DFT results

Formula	Symmetry	Theory	Computed monolayer Eg,dir − Eg [eV]	Isolated-layer ionization energy IE (work function if metallic) [eV]	ΔE_vac across an isolated layer [eV]	Computed band gap shift of the free-standing single layer relative to the bulk [eV]	Isolated-layer net areal moment density m/A [μB per nm²]
Br6 Ge2 Sr1	R3	vdW-DF-cx	0.12	6.20	1.38	1.08	0
H2 O2 Sr1	P-3m1	r²SCAN+rVV10	0.00	5.32	0.00	0.04	0